First-principles data

formula	symmetry	case	theory	photon energy of the first bright exciton (counted from HSE06's gap) [eV]
WOBr4	I4, #79	gap: HSE06	the Bethe-Salpeter equation (on r²SCAN's bands, from HSE06's gap)	1.48
Sr2InTaO6	P21/c	gap: HSE06	the Bethe-Salpeter equation (on r²SCAN's bands, from HSE06's gap)	5.15
Mg2ScTaO6	R3, #146	gap: HSE06	the Bethe-Salpeter equation (on r²SCAN's bands, from HSE06's gap)	5.03